compound & space group & functional & result \\
\hline
monoclinic Fe$_{5}$CoGe$_{6}$ & P2/m & r²SCAN+DMFT at 600 K with a fixed double counting & resistivity's change with a tenth of the assumed scattering rate 22 %; paramagnet's electronic thermal conductivity at 600 K by DMFT 15.3 W/(m K) \\
FeBi2 & I4/mcm & r²SCAN+DMFT at 600 K with a fixed double counting & resistivity's change with a tenth of the assumed scattering rate 5 %; paramagnet's power factor at 600 K by DMFT 0.0 μW/(cm K²); paramagnet's electronic thermal conductivity at 600 K by DMFT 12.5 W/(m K) \\